DFT results

Sr2SI2 (R-3m, rhombohedral) was studied in optB86b-vdW, where its volume of the conventional unit cell (hexagonal axes) equals 547.2 Å³ and its number of atoms in the cell equals 15. Fe2SeS2 (R-3m, rhombohedral) was studied in r2SCAN+rVV10, where its volume of the conventional unit cell (hexagonal axes) equals 277.3 Å³ and its number of atoms in the cell equals 15. Within HSE06, CaRuZn2 (P4/mmm, tetragonal) is found to have a volume of the conventional unit cell (Z = 1) of 69.87 Å³ and a volume per atom of 17.47 Å³. Ca2Ir3O8 (R-3m, rhombohedral) was studied in PBEsol, where its volume of the conventional unit cell (hexagonal axes) equals 501.8 Å³ and its number of atoms in the cell equals 39. Within optB86b-vdW, HfCuZn2 (F-43m, cubic) is found to have a volume of the conventional unit cell (16 atoms) of 240.3 Å³. Within r2SCAN, YPt2Zn2 (P21/m, monoclinic) is found to have a volume of the conventional unit cell (Z = 2) of 184.2 Å³. Within SevenNet-l3i5 (machine-learned potential), NaYbS2 (R-3m, rhombohedral) is found to have a volume of the conventional unit cell (hexagonal axes) of 279.8 Å³, a number of formula units Z of 3 and a volume per atom of 23.32 Å³. Within r2SCANh, SrCdBiH (R-3m) is found to have a volume of the conventional unit cell (hexagonal axes) of 656.9 Å³ and a number of atoms in the cell of 24. Within r2SCAN, BaAg2MnS4 (I222) is found to have a volume of the conventional unit cell (16 atoms) of 365.8 Å³ and a volume per atom of 22.86 Å³. Within PBEsol, Cs8AgAu3Bi4 (C2/m, monoclinic) is found to have a volume of the conventional unit cell of 1349 Å³ and a number of formula units Z of 2. Within PET-OMat-S (machine-learned potential), La3FeNiAu2 (Cm, monoclinic) (remark: not the ground state) is found to have a volume of the conventional unit cell of 342.8 Å³ and a number of atoms in the cell of 14. Within HSE06, HfV3Al2C2 (P3m1, trigonal) is found to have a volume of the conventional unit cell (8 atoms) of 102.3 Å³. Within PBEsol, Nb3VAs4Te4 (C2) is found to have a volume of the conventional unit cell (Z = 2) of 481.7 Å³. Within r2SCAN+rVV10, CaTh2I6 (P-3m1, trigonal) is found to have a volume of the conventional unit cell (Z = 1) of 339.2 Å³. Ti3Sn (Fm-3m, cubic) was studied in r2SCAN, where its volume of the conventional unit cell (Z = 4) equals 287.0 Å³. Cs2SnCl2At2 (I4/mmm) was studied in PBEsol, where its volume of the conventional unit cell equals 590.0 Å³, its number of formula units Z equals 2 and its volume per atom equals 42.15 Å³. TlBa2PbO6 (Fm-3m, cubic) was studied in PBEsol, where its volume of the conventional unit cell equals 626.0 Å³, its number of formula units Z equals 4 and its volume per atom equals 15.65 Å³. Within r2SCAN+D3(BJ)-ATM+SOC, C4H12Br6O4Ta2 (P-1) is found to have a volume of the conventional unit cell of 415.1 Å³ and a number of atoms in the cell of 28. Within r2SCAN+rVV10, Pd2CuIn (P4/mmm, tetragonal) is found to have a volume of the conventional unit cell of 60.12 Å³ and a number of formula units Z of 1. In4Sb3As (P-43m, cubic) was studied in PBE, where its volume of the conventional unit cell equals 277.3 Å³ and its number of formula units Z equals 1. PtAuMg2 (R-3m, rhombohedral) was studied in PBEsol, where its volume of the conventional unit cell (hexagonal axes, Z = 3) equals 201.4 Å³. BaCaTi2O6 (P4/mmm) was studied in CHGNet 0.3.0 (machine-learned potential), where its volume of the conventional unit cell equals 124.5 Å³ and its number of atoms in the cell equals 10. Na7BiO6 (R3, rhombohedral) was studied in r2SCAN+D3(BJ)-ATM, where its volume of the conventional unit cell (hexagonal axes) equals 564.0 Å³, its number of atoms in the cell equals 42 and its volume per atom equals 13.43 Å³. Within LDA, TaMoS3Se (P3m1, trigonal) is found to have a volume of the conventional unit cell (Z = 1) of 109.9 Å³.